{"formula": "Ni (110)/single-layer MoTe2 contact", "xc": "r2SCAN+rVV10", "unrelaxed work of separation [J/m²]": 1.54, "spacing [Å]": 2.13, "work function of the contact [eV]": 4.39, "change of vacuum level on adding the sheet [eV]": -0.0507}
{"formula": "Ti (0001)/single-layer α-In2Se3 (tetrahedral In down) contact", "xc": "r2SCAN+rVV10", "remark": "the sheet didn't stay whole", "unrelaxed work of separation [J/m²]": 6.194, "spacing [Å]": 1.877, "work function of the contact [eV]": 4.578, "change of vacuum level on adding the sheet [eV]": 0.730}
{"formula": "Pd (110)/single-layer h-BN contact", "xc": "r2SCAN+rVV10", "unrelaxed work of separation [J/m²]": 0.737, "spacing [Å]": 2.484, "work function of the contact [eV]": 4.844, "change of vacuum level on adding the sheet [eV]": -0.998}
{"formula": "Ti (0001)/single-layer WSSe (Se side down) contact", "xc": "r2SCAN+rVV10", "unrelaxed work of separation [J/m²]": 1.53, "spacing [Å]": 2.38, "work function of the contact [eV]": 4.65, "change of vacuum level on adding the sheet [eV]": 0.213}
{"formula": "Mo (100)/single-layer InSe contact", "xc": "r2SCAN+rVV10", "remark": "the sheet didn't stay whole", "unrelaxed work of separation [J/m²]": 4.779, "spacing [Å]": 1.762, "work function of the contact [eV]": 3.924, "change of vacuum level on adding the sheet [eV]": 1.291}
{"formula": "TaC (100)/single-layer arsenene contact", "xc": "r2SCAN+rVV10", "unrelaxed work of separation [J/m²]": 0.968, "spacing [Å]": 2.76, "work function of the contact [eV]": 3.67}
{"formula": "Y (10-10)/single-layer MoSSe (Se side down) contact", "xc": "r2SCAN+rVV10", "unrelaxed work of separation [J/m²]": 1.691, "spacing [Å]": 2.136, "work function of the contact [eV]": 3.497, "change of vacuum level on adding the sheet [eV]": 1.528}
{"formula": "TaS2/single-layer WSe2 contact", "xc": "r2SCAN+rVV10", "unrelaxed work of separation [J/m²]": 0.374, "spacing [Å]": 3.18, "work function of the contact [eV]": 6.13, "change of vacuum level on adding the sheet [eV]": -0.729}
{"formula": "monolayer HfS2 on TiTe2", "xc": "r2SCAN+rVV10", "unrelaxed work of separation [J/m²]": 0.242, "spacing [Å]": 3.512, "work function of the contact [eV]": 5.019, "change of vacuum level on adding the sheet [eV]": 0.163}
{"formula": "Bi (01-12)/single-layer SnS2 contact", "xc": "r2SCAN+rVV10", "unrelaxed work of separation [J/m²]": 0.338, "work function of the contact [eV]": 4.293}
{"formula": "VS2/single-layer Bi2Te3 contact", "xc": "r2SCAN+rVV10", "unrelaxed work of separation [J/m²]": 0.285, "spacing [Å]": 3.326, "work function of the contact [eV]": 5.636, "change of vacuum level on adding the sheet [eV]": -0.386}
{"formula": "Al (111)/single-layer GeSe contact", "xc": "r2SCAN+rVV10", "unrelaxed work of separation [J/m²]": 0.641, "spacing [Å]": 2.928, "work function of the contact [eV]": 4.110, "change of vacuum level on adding the sheet [eV]": 0.177}
{"formula": "Mg (0001)/single-layer Bi2Se3 contact", "xc": "r2SCAN+rVV10", "remark": "the sheet didn't stay whole", "unrelaxed work of separation [J/m²]": 1.84, "spacing [Å]": 2.19, "work function of the contact [eV]": 3.85, "change of vacuum level on adding the sheet [eV]": 0.838}
{"formula": "Ta (110)/single-layer GaSe contact", "xc": "r2SCAN+rVV10", "remark": "the sheet didn't stay whole", "unrelaxed work of separation [J/m²]": 4.773, "spacing [Å]": 1.92, "work function of the contact [eV]": 4.976, "change of vacuum level on adding the sheet [eV]": 0.095}
{"formula": "VN (100)/single-layer PdSe2 contact", "xc": "r2SCAN+rVV10", "unrelaxed work of separation [J/m²]": 1.004, "spacing [Å]": 2.498, "work function of the contact [eV]": 3.776, "change of vacuum level on adding the sheet [eV]": 0.580}
{"formula": "Mo (110)/single-layer Sb2Te3 contact", "xc": "r2SCAN+rVV10", "remark": "the sheet didn't stay whole", "unrelaxed work of separation [J/m²]": 2.09, "spacing [Å]": 2.41, "work function of the contact [eV]": 4.67, "change of vacuum level on adding the sheet [eV]": -0.330}
{"formula": "TiN (110)/single-layer SnSe2 contact", "xc": "r2SCAN+rVV10", "remark": "the sheet didn't stay whole", "unrelaxed work of separation [J/m²]": 4.26, "spacing [Å]": 2.38, "work function of the contact [eV]": 3.08, "change of vacuum level on adding the sheet [eV]": 2.01}
{"formula": "monolayer HfS2 on Pb(111)", "xc": "r2SCAN+rVV10", "unrelaxed work of separation [J/m²]": 0.482, "spacing [Å]": 3.12, "work function of the contact [eV]": 3.84, "change of vacuum level on adding the sheet [eV]": 1.24}
{"formula": "AuAl2 (111)/single-layer ZrSe2 contact", "xc": "r2SCAN+rVV10", "unrelaxed work of separation [J/m²]": 0.836, "spacing [Å]": 2.39, "work function of the contact [eV]": 4.507}
{"formula": "AuIn2 (111)/single-layer Sb2Te3 contact", "xc": "r2SCAN+rVV10", "unrelaxed work of separation [J/m²]": 0.480, "spacing [Å]": 2.76, "work function of the contact [eV]": 4.13, "change of vacuum level on adding the sheet [eV]": 0.144}